DFT results

crystal; symmetry; functional; calculated band gap [eV]
GeMg3O8Zn3; C2/m; r2SCAN meta-GGA; 2.78